AgRhTeO6 (P-31c) by r2SCAN meta-GGA => worst-axis resistivity scaling figure of merit ρ0 × λ 73.7 ×10⁻¹⁶ Ω m²
Ba2Pd5P4 (Fmmm) by r2SCAN meta-GGA => real part of the dielectric constant at a wavelength of 633 nm 1.4, imaginary part of the dielectric constant at a wavelength of 633 nm 10
Ti6GaC4 (Cmcm), neutral Ga vacancy, Ga-rich by r2SCAN meta-GGA => E_f 2.52 eV
tetragonal strontium titanate (I4/mcm), beryllium diffusing interstitially, q = +2 by r2SCAN meta-GGA => 3D migration energy barrier Em 1.28 eV
SnGeTe2, two-dimensional crystal, two monolayers stacked with a 180° twist, tin above germanium by rSCAN => near-Fermi-level density of states (DOS, window half-width ≈ 0.2 eV) 0.195 states/eV per atom
monoclinic Bi2Se3O10 (110)/rhombohedral SnSb2Te4 (0001) heterointerface by r²SCAN+rVV10 with HSE06 band edges => VBO (Bi2Se3O10 relative to SnSb2Te4) -2.82 eV
Sc3Co7Zn2 (R-3m) by r2SCAN meta-GGA => magnetic polarization J 0.63 T, spin polarization of the density of states at the Fermi level -41 %
Mg2IrIn (P4/mmm) by r2SCAN meta-GGA => real part of the dielectric constant at a wavelength of 633 nm -12, imaginary part of the dielectric constant at a wavelength of 633 nm 20